C10H5FN2 (space group No. 2) was studied in HSE06+D3(BJ), where its conventional cell volume (Z = 2) equals 404.6 Å³ and its volume per atom equals 11.24 Å³.
Within HSEsol, elpasolite Cs2NaBiF6 (space group No. 225) is found to have a unit cell volume of 756.8 Å³ and a number of formula units Z of 4.
vacancy-ordered double perovskite Cs2SnCl6 (space group No. 225) was studied in DFT-PBEsol, where its cell volume V (Z = 4) equals 1108 Å³.
GaAs was studied in DFT-PBEsol, where its conventional cell volume equals 184.2 Å³ and its number of formula units Z equals 4.
Within DFT-PBEsol, Cd2Mg6S7Se (space group No. 8) is found to have a unit-cell volume of 752.6 Å³ and a number of formula units Z of 2.
Pb2MgSSe2 (space group No. 107) was studied in PET-OMAD-S (machine-learned potential), where its volume of the conventional unit cell equals 301.1 Å³ and its number of formula units Z equals 2.
alpha-NbO2 (space group No. 88) was studied in PET-OMat (a learned potential that was trained on PBE), at its own relaxed structure and not DFT's, where its cell volume V equals 1178 Å³, its number of formula units Z equals 32 and its volume per atom equals 12.27 Å³.
Within DFT-PBE, SrGeSe3 (space group No. 155) is found to have a cell volume (hexagonal axes) of 856.4 Å³, a number of formula units Z of 6 and a volume per atom of 28.55 Å³.
CaAu2Cd (space group Fm-3m) was studied in PET-OMat-S (machine-learned potential), where its cell volume V equals 349.5 Å³ and its number of formula units Z equals 4.
Within DFT-PBEsol, Ca3Cu3Ga6Sn2Si (space group No. 5) is found to have a unit cell volume (30 atoms) of 575.7 Å³.
Within DFT-r2SCAN, TiW2Re (space group No. 51) is found to have a unit cell volume of 123.9 Å³ and a number of formula units Z of 2.
SrEr2O4 (space group Pnma) was studied in DFT-r2SCAN, where its unit cell volume (28 atoms) equals 397.3 Å³ and its volume per atom equals 14.19 Å³.